Cs₂Hg₃I₈ (space group Cm) by r2SCAN+rVV10 -> hole effective mass at 5° from the normal to the bc plane 0.64 m_e, hole effective mass at 5° from the c axis 2.0 m_e, effective mass of holes in the b direction 2.9 m_e
Sr₃MnTa₂O₉ (space group P-3m1) by r2SCAN+U -> effective mass of holes in the a–b plane 2.5 m_e, mh* along c 2.7 m_e
Cs₃AcU₂S₉ (space group P-3m1) by r2SCAN+rVV10 -> effective mass of holes in the a–b plane 0.71 m_e, mh* along c 0.99 m_e
C₅H₅Br₃GaN (space group P2₁/c) by r2SCAN+rVV10 -> hole effective mass at 12° from the a axis 4.4 m_e, hole effective mass at 12° from the normal to the ab plane 14 m_e, effective mass of holes in the b direction 48 m_e
Sr₃BiV₃O₁₂ (space group C2/m) by r2SCAN -> effective mass of holes along c* 1.7 m_e, effective mass of holes in the b direction 5.1 m_e, a-axis hole mass mh,a 6.1 m_e
Cd2B2O5 (space group P-1) by r2SCAN -> mh* at 14° from [111] 2.7 m_e, mh* at 15° from [1−11] 4.9 m_e, hole effective mass at 19° from the a axis 41 m_e
Rb₃Nd₂HoTe₆ (space group C2/m) by r2SCAN+rVV10 -> effective mass of holes in the b direction 0.39 m_e, a-axis hole mass mh,a 0.39 m_e, effective mass of holes along c* 2.4 m_e
niobium dioxyfluoride (space group P2₁2₁2₁) by r2SCAN -> a-axis hole mass mh,a 4.0 m_e, mh* along c 5.9 m_e, effective mass of holes in the b direction 16 m_e